Calculations on a neutral Ga antisite on the Hf site (Ga<sub>Hf</sub>) in Hf<sub>3</sub>Rh<sub>2</sub>NiGa<sub>3</sub> (space group P31m, No. 157) (27-atom host supercell) with r²SCAN yield an average displacement of first-nearest-neighbor atoms away from the defect site of -0.038 Å and a maximum atomic displacement in the host lattice of 0.157 Å.

Calculations on a neutral Al vacancy (V<sub>Al</sub>) in ordered In<sub>0.75</sub>Al<sub>0.25</sub>Sb (space group C2, No. 5) (48-atom host supercell) with r²SCAN yield an average displacement of first-nearest-neighbor atoms away from the defect site of -0.262 Å and a maximum atomic displacement in the host lattice of 0.337 Å.

Calculations on a neutral S vacancy (V<sub>S</sub>) in CsAuSe<sub>2</sub>S (space group C2/c, No. 15) (30-atom host supercell) with HSE06 yield an average displacement of first-nearest-neighbor atoms away from the defect site of -0.505 Å and a maximum atomic displacement in the host lattice of 0.612 Å.

Calculations on a neutral Au antisite on the Sb site (Au<sub>Sb</sub>) in In<sub>2</sub>Au<sub>4</sub>SbBi (space group I4/mmm, No. 139) (32-atom host supercell) with r²SCAN yield an average displacement of first-nearest-neighbor atoms away from the defect site of -0.051 Å and a maximum atomic displacement in the host lattice of 0.056 Å.

Calculations on a neutral Na antisite on the Fe site (Na<sub>Fe</sub>) in NaAcFeH<sub>6</sub> (space group P3m1, No. 156) (54-atom host supercell) with r²SCAN yield an average displacement of first-nearest-neighbor atoms away from the defect site of 0.486 Å and a maximum atomic displacement in the host lattice of 0.605 Å.

Calculations on a neutral Si vacancy (site 1 of 2) in Sn3Si4Ge7 (space group R3) (28-atom cell) with r²SCAN yield an average displacement of first-nearest-neighbor atoms away from the defect site of -0.198 Å and a maximum atomic displacement in the host lattice of 0.318 Å.

Calculations on a neutral In antisite on the Au site (In<sub>Au</sub>) in Au<sub>4</sub>In (space group C2/m, No. 12) (30-atom host supercell) with r²SCAN yield an average displacement of first-nearest-neighbor atoms away from the defect site of 0.019 Å and a maximum atomic displacement in the host lattice of 0.167 Å.

Calculations on a neutral Hf vacancy (V<sub>Hf</sub>) in HfSeH<sub>2</sub> (space group R-3m, No. 166) (32-atom host supercell) with r²SCAN+D3(BJ) yield an average displacement of first-nearest-neighbor atoms away from the defect site of 0.081 Å and a maximum atomic displacement in the host lattice of 0.571 Å.